Simulation summary

| crystal | space group | method | unit cell volume (hexagonal axes, 30 atoms) [Å³] |
|---|---|---|---|
| CaLa2TiO6 (calcium lanthanum titanium oxide) | R-3, no. 148 | r2SCAN+rVV10 | 403.2 |